Calculated properties

[DFT-r2SCAN] Pa1 Rh1 Si3 [No. 107]: total spin moment per formula unit = 0.6 μB